Simulation summary

* Ga2Se2S (Cc, no. 9): r2SCAN meta-GGA elastic stiffness C44 22.6 GPa, elastic stiffness C55 21.5 GPa, elastic stiffness C66 22.8 GPa, elastic stiffness C15 -3.9 GPa, elastic stiffness C25 0.2 GPa, elastic stiffness C35 -5.6 GPa
* Cu2HgSiTeS3 (Cm, no. 8): r2SCAN meta-GGA (remark: without LO-TO splitting) highest-frequency Γ mode without LO–TO splitting 481 cm⁻¹
* Li2MoO3 (C2/m, no. 12): HSE06 hybrid DFT calculated smallest direct band-gap energy Eg,dir 1.50 eV
* Ti2PdIn (P4/mmm, no. 123): r2SCAN meta-GGA CIE 1976 lightness 76, redness (a*) 0.00, CIELAB yellow-blue coordinate b* 1, C* value in CIELAB color space 1
* RbBaCu2F8 (I-4, no. 82): HSE06 hybrid DFT calculated smallest direct band-gap energy Eg,dir 1.23 eV
* Pd2Si3 (P63/mmc), +2.4% uniaxial strain along [0001]: r2SCAN meta-GGA mean density of states in a window of roughly ±0.2 eV centred on EF 0.265 states/eV per atom, strain-induced change in total energy 4.133 meV atom⁻¹, uniaxial stress σ (positive in tension) 3.358 GPa
* Pnma Fe3C(011) on a R-3c LaAlO3(11-20) substrate: r²SCAN+rVV10 with HSE06 band edges (remark: this method failed a lab check: a barrier's change between two metals on one substrate) barrier height ΦBn 1.31 eV, barrier height ΦBp 3.94 eV
* PbMgSeTe (Pmn2_1, no. 31): HSE06 hybrid DFT ΔEf -0.85 eV per atom